Computed values

Q: What does HSE give for a Cl dopant on a S site (ClS) in 8H-ZnS (space group P63mc) (Wyckoff position 2b at (1/3, 2/3, 0.84))?
A: The (+/0) charge transition level below the CBM is 0.04 eV.
As measured, ZnS (phase not stated) has a defect level below the conduction band of 100 meV (for Cl, donor, anion site).

Q: What does r²SCAN give for HfCoIrZn (space group F-43m)?
A: The volume is 14.7 A^3/atom.

Task: estimate the r²SCAN result for Zn2Si2As3P (space group C2).
Answer: crystallographic density Dx 4.42 g/cc and signed distance to the hull of all other phases (positive above) 3 meV atom⁻¹

Q: What does HSE give for In2Al3P4As (space group R3m)?
A: The calculated direct band gap is 1.787 eV.

Task: estimate the r²SCAN shifted to the HSE06 gap result for monoclinic PrPO4.
Answer: zero-frequency electronic refractive index 1.78, high-frequency dielectric constant ε∞ 3.17, n(589 nm) 1.80, Δn (long-wavelength limit) 0.051, optical anisotropy Δn (589 nm) 0.054 and Abbe no. 65

Q: What does HSE give for a neutral Mg self-interstitial (Mg(i)) in MgTlO6I (space group P312) (cell size N_atoms = 27)?
A: The calculated largest Eg near the Fermi energy is 1.440 eV and the calculated E_LUMO − E_HOMO is 0.000 eV.

Task: estimate the r²SCAN result for PtSn2 (space group Pnnm).
Answer: ε′(633 nm) 1.3 and imaginary part of the dielectric function at 633 nm 12

Task: estimate the HSE06+SOC result for conduction electrons in GeS (space group P4/nmm).
Answer: peak thermoelectric power factor per relaxation time at 300 K 57 ×10¹⁰ W/(m K² s), peak thermoelectric power factor per relaxation time at 600 K 130 ×10¹⁰ W/(m K² s) and peak thermoelectric power factor per relaxation time at 900 K 210 ×10¹⁰ W/(m K² s)

Task: estimate the r²SCAN result for ZrZn2Sn (space group P42/mmc).
Answer: formation enthalpy -0.36 eV per atom

Q: What does PET-OMat-S (machine-learned potential) give for Pb2CdSTe2 (space group P-3m1)?
A: The stiffness matrix element C44 is 16.00 GPa, the Poisson's ratio (Hill) is 0.348, the aggregate compressional wave velocity VP is 2.912 km/s, the polycrystalline shear wave velocity is 1.405 km/s and the θD from elastic constants is 150.8 K.

Task: estimate the r²SCAN result for Al3O4 (space group P-3).
Answer: crystallographic density Dx 3.84 g/cc, signed distance to the hull of all other phases (positive above) 89 meV atom⁻¹, cohesive energy 6.22 eV per atom and density of states at the Fermi level 0.04 per eV per atom

Task: estimate the r²SCAN result for MnAu8In2 (space group C2/m).
Answer: average QTAIM atomic volume of Mn 11.3 Å³, average QTAIM atomic volume of Au 19.6 Å³ and average QTAIM atomic volume of In 15.5 Å³